Calculated properties

## orthorhombic CSe (space group Pnma)
rev-vdW-DF2 results
cell volume: 206.0 Å³
number of atoms in the cell: 8
volume per atom: 25.75 Å³

## tetragonal BeHg3Se4 (space group I-42m)
r2SCAN results
cell volume: 411.7 Å³
number of formula units Z: 2

## 24R-SiC
PBEsol results
cell volume (hexagonal axes, 48 atoms): 495.9 Å³

## monoclinic ordered W0.625Mo0.375 (space group P2)
r2SCAN results
cell volume: 127.0 Å³
number of atoms in the cell: 8

## tetragonal Cu4NiPd (space group P4/mmm)
r2SCAN results
cell volume (6 atoms): 71.21 Å³
volume per atom: 11.87 Å³

## monoclinic CuRhZr2 (space group P21/m)
r2SCAN results
cell volume: 143.0 Å³
number of atoms in the cell: 8

## YLu3Sb2Se2 (space group Cm)
r2SCAN results
cell volume: 407.6 Å³
number of atoms in the cell: 16

## orthorhombic BiHgRb2 (space group Cmcm)
r2SCAN+SOC results
cell volume: 667.7 Å³
number of formula units Z: 4

## LiYCdCl6 (space group P-31c)
r2SCAN+rVV10 results
cell volume: 434.9 Å³
number of atoms in the cell: 18

## Sr2GaTaO6 (space group I4/m)
r2SCAN results
cell volume: 245.2 Å³
number of atoms in the cell: 20

## thortveitite-type In2Si2O7
optB86b-vdW results
cell volume: 268.2 Å³
number of atoms in the cell: 22

## rhombohedral ZrSiGeC (space group R3m)
PBE results
cell volume (hexagonal axes, 12 atoms): 226.4 Å³

## TiN (space group P63/mmc)
PET-OMAD-S (machine-learned potential) results
cell volume (8 atoms): 76.27 Å³

## cubic Zn4SiAs4 (space group P-43m)
HSE06 results
cell volume: 187.4 Å³
number of atoms in the cell: 9

## W4MoC5 (space group P-6m2)
PET-OMat-S (machine-learned potential) results
cell volume: 105.4 Å³
number of formula units Z: 1
volume per atom: 10.54 Å³

## trigonal CdAg12Ca5Te12 (space group P-31m)
HSEsol results
cell volume (Z = 2): 1581 Å³
volume per atom: 26.35 Å³

## hexagonal AuLaSi (space group P63mc)
HISS+SOC results
remark: doubtful
cell volume: 138.7 Å³
number of atoms in the cell: 6

## rhombohedral ordered Sc0.4Al0.4Ga0.2N (space group R-3m)
PBEsol0 results
cell volume (hexagonal axes): 285.1 Å³
number of atoms in the cell: 30

## monoclinic SnZnN2 (space group Pm)
PET-OMAD-S (machine-learned potential) results
cell volume (Z = 4): 216.8 Å³

## triclinic TaMnBaO5 (space group P-1)
r2SCAN+U results
cell volume: 642.2 Å³
number of formula units Z: 6

## NbRu4Zn2Ge (space group P4/mmm)
r2SCAN results
cell volume (8 atoms): 111.2 Å³

## cubic Ca4LiB3N6 (space group Im-3m)
r2SCAN results
cell volume (28 atoms): 355.6 Å³

## Ti3Ir2NiIn2Al (space group Amm2)
r2SCAN+rVV10 results
cell volume (Z = 2): 283.5 Å³
volume per atom: 15.75 Å³

## tetragonal TaPaK2O6 (space group P4mm)
r2SCAN results
cell volume: 148.2 Å³
number of formula units Z: 1